ordered NbCoSi$_{0.75}$Ge$_{0.25}$ (P$\bar{4}$3m)
functional: revTPSS
hole mass (harmonic mean over directions): 0.574 m_e
energy of mixing from NbCoGe and NbCoSi in the F-43m structure: 0.340 meV/atom

ordered Hf$_{0.5}$Ti$_{0.5}$O$_2$ (P2/c), N$_\text{O}$, on the 4g position, fractional coordinates 0.25, 0.44, 0.99
functional: r2SCAN with HSE06 band edges
remark: further charges may be stable
transition level above valence band (+3/-1): 1.85 eV
transition level below conduction band (+3/-1): 2.98 eV

Nb3W4Mo (P4mm), (110) surface, 11.2 Å film
functional: r2SCAN+D3(BJ)-ATM+SOC
density of states within about 0.2 eV of the Fermi level: 0.706 states/eV per atom

Nb$_2$Ni$_5$Cu (Pm)
functional: r2SCAN
density: 9.23 g/cm³
energy above competing phases: 13 meV/atom
cohesive energy: 5.23 eV/atom
states at Fermi level: 0.47 per eV per atom

C$_4$H$_{10}$ClN (Pnma)
functional: r2SCAN+rVV10
electrons per atom (filled shells, C 2p): 3.0
band centre from the valence band top (filled shells, C 2p): -4.06 eV
electrons per atom (filled shells, H 1s): 0.7
band centre from the valence band top (filled shells, H 1s): -4.78 eV
electrons per atom (filled shells, N 2p): 3.6
band centre from the valence band top (filled shells, N 2p): -6.45 eV

Li$_4$Pu$_3$ZrSe$_8$ (R$\bar{3}$m)
functional: r2SCAN
site moments (Pu): 4.92 μB
site moments (Zr): 0.28 μB

As₂BiCsZn₄ (P4/mmm), +1% uniaxial strain along [001]
functional: r2SCAN
volume: 25.5 Å³ per atom

barium metasilicate (P$\bar{1}$)
functional: r2SCAN
lattice thermal conductivity along a at 300 K by the Boltzmann equation in r2SCAN: 1.11 W/(m K)
lattice thermal conductivity along b at 300 K by the Boltzmann equation in r2SCAN: 1.15 W/(m K)
lattice thermal conductivity along c at 300 K by the Boltzmann equation in r2SCAN: 1.05 W/(m K)
free path beyond which half of the heat is carried at 300 K by the Boltzmann equation in r2SCAN: 11.2 nm
mean lattice thermal conductivity with one isotope of each element at 300 K by the Boltzmann equation in r2SCAN: 1.16 W/(m K)
share of the heat-carrying phonons' scattering that is by four-phonon collisions at 300 K by the Boltzmann equation in r2SCAN: 9.9 %